{"compound": "NbMo2Se4S2", "space_group": "R3m, #160", "method": "r²SCAN+rVV10", "density of states at the Fermi energy [per eV per atom]": 0.27}
{"compound": "Sr2Ca3Ga2", "space_group": "C2/m, #12", "method": "r2SCAN", "resistivity × MFP, worst axis [×10⁻¹⁶ Ω m²]": 76.3, "current spin polarization [%]": 18}